First-principles data

| Crystal | Symmetry | System | Method | Remark | Defect formation energy with EF halfway between the VBM and CBM [eV] |
|---|---|---|---|---|---|
| Ca3Ga2N4 | C2/c | C at the N position (C_{N}), Wyckoff position 8f (0.12, 0.33, 0.02), at the chemical potential limit most favorable to the defect | r2SCAN with HSE06 band edges | - | 2.65 |
| Ti2Ru3As2 | R3m | Ge at the As position (Ge_{As}), 3a site (0, 0, 0.25), most favorable growth conditions for the defect | r2SCAN with HSE06 band edges | - | 0.07 |
| AgBiF4 | P4/mmm | Ag on the Bi site (Ag_{Bi}), at the defect's most favorable μ limit | r2SCAN with HSE06 band edges | further charges may be stable | -1.25 |
| Na2AuSb | Cmcm | Mg at the Na position (Mg_{Na}), at the defect's most favorable μ limit | r2SCAN+rVV10 with HSE06 band edges | further charges may be stable | 0.51 |
| MgAu2F8 | P2_1/c | F vacancy (V_{F}), Wyckoff position 4e (0.43, 0.7, 0.28), at the chemical potential limit most favorable to the defect | r2SCAN with HSE06 band edges | - | 1.05 |
| α-strontium metasilicate | - | F at the O position (F_{O}), Wyckoff position 8f (0.22, 0.41, 0.38), at the chemical potential limit most favorable to the defect | r2SCAN with HSE06 band edges | - | 0.13 |
| Rb3Pr3P4S16 | P-1 | Rb on the Pr site (Rb_{Pr}), 2i, frac. coords. 0.26 0.72 0.26, growth conditions minimizing the defect's E_form | r2SCAN+rVV10 with HSE06 band edges | - | 0.62 |
| SrVO2(SeO3)F | Pbca | interstitial H atom (H_{i}), at the defect's most favorable μ limit | r2SCAN with HSE06 band edges | further charges may be stable | 0.27 |
| 2H-tungsten disulfide | P6_3/mmc | interstitial H atom (H_{i}), at the defect's most favorable μ limit | r2SCAN+rVV10 with HSE06 band edges | - | 2.36 |
| CoSbS3 | Pnma | Co on the Sb site (Co_{Sb}), at the defect's most favorable μ limit | r2SCAN with HSE06 band edges | - | 1.13 |
| HgBeTe2 | I-42d | Te vacancy (V_{Te}), at the defect's most favorable μ limit | r2SCAN+rVV10 with HSE06 band edges | - | 1.58 |
| Ag2HgSnTe3S | Cm | La at the Hg position (La_{Hg}), at the defect's most favorable μ limit | r2SCAN+rVV10 with HSE06 band edges | - | 1.99 |
| Ti2FePtSb2 | I-42d | Fe vacancy (V_{Fe}), at the defect's most favorable μ limit | r2SCAN with HSE06 band edges | - | 1.26 |
| α-magnesium silver antimonide | - | Te at the Sb position (Te_{Sb}), at the defect's most favorable μ limit | r2SCAN with HSE06 band edges | further charges may be stable | 0.92 |
| Sr2NdTaO6 | P2_1/c | Zr at the Nd position (Zr_{Nd}), at the defect's most favorable μ limit | r2SCAN with HSE06 band edges | further charges may be stable | -1.19 |
| zinc-blende ZnTe | - | F at the Te position (F_{Te}), at the defect's most favorable μ limit | r2SCAN+rVV10 with HSE06 band edges | - | 1.97 |
| Ba2MgAs2 | Cmc21 | Al on Mg's site, in the growth that favours it most | r2SCAN+rVV10 with HSE06 band edges | - | 0.28 |
| BaY2Te4 | Pnma | I at the Te position (I_{Te}), Wyckoff position 4c at (0.37, 0.25, 0.53), growth conditions giving the defect its lowest formation energy | r2SCAN+rVV10 with HSE06 band edges | - | -0.23 |
| 2H-tungsten diselenide | - | interstitial Cr atom (Cr_{i}), at the defect's most favorable μ limit | r2SCAN+rVV10 with HSE06 band edges | further charges may be stable | 2.65 |
| 3C-silicon carbide | F-43m | Ta at the Si position (Ta_{Si}), at the defect's most favorable μ limit | r2SCAN with HSE06 band edges | further charges may be stable | 2.71 |
| 4H-zinc sulphide | - | In at the Zn position (In_{Zn}), 2a site (0, 0, 0), most favorable growth conditions for the defect | r2SCAN with HSE06 band edges | further charges may be stable | 0.21 |
| inverse spinel zinc orthostannate | Imma | interstitial H atom (H_{i}), at the defect's most favorable μ limit | r2SCAN with HSE06 band edges | - | 0.03 |
| InSbSe | Cm | interstitial H atom (H_{i}), at the defect's most favorable μ limit | r2SCAN+rVV10 with HSE06 band edges | - | 1.48 |
| MgCdO2 | R3m | F at the O position (F_{O}), 3a site (0, 0, 0.89), most favorable growth conditions for the defect | r2SCAN with HSE06 band edges | - | -0.67 |
| Ga4AlSb5 | R3m | Mg at the Ga position (Mg_{Ga}), 3a site (0, 0, 0.2), most favorable growth conditions for the defect | r2SCAN+rVV10 with HSE06 band edges | - | 0.32 |
| MgZnTe2 | P-4m2 | Tb at the Zn position (Tb_{Zn}), at the defect's most favorable μ limit | r2SCAN+rVV10 with HSE06 band edges | further charges may be stable | 1.16 |
| wurtzite aluminum antimonide | - | Si at the Al position (Si_{Al}), at the defect's most favorable μ limit | r2SCAN+rVV10 with HSE06 band edges | - | 1.00 |
| Sr2V2O7 | C2/m | interstitial H, in the growth that favours it most | r2SCAN with HSE06 band edges | - | 0.35 |
| InSbO4 | P21/c | In vacancy, in the growth that favours it most | r2SCAN with HSE06 band edges | - | 6.64 |
| barium hexafluoroarsenate (Ba(AsF6)2) | P1 | interstitial H atom (H_{i}), at the defect's most favorable μ limit | r2SCAN+rVV10 with HSE06 band edges | - | 0.62 |
| BiCoSe | P2_13 | F at the Se position (F_{Se}), at the defect's most favorable μ limit | r2SCAN with HSE06 band edges | - | 1.81 |
| Pr5Si2O8(SeO3)3F | P-1 | F self-interstitial (F_{i}), at the defect's most favorable μ limit | r2SCAN with HSE06 band edges | - | 0.66 |